First-principles data

Task: estimate the r²SCAN result for SbO5As in #19.
Answer: unit cell volume (28 atoms) 398.7 Å³ and volume per atom 14.24 Å³